Computed values

| formula | space group | functional | V/N [A^3/atom] |
|---|---|---|---|
| Pd5Pb7 intermetallic | I4mm, no. 107 | DFT-PBEsol | 22.6 |
| nickel cobalt selenide (Ni2CoSe4) | C2/m, no. 12 | DFT-r2SCAN | 16.7 |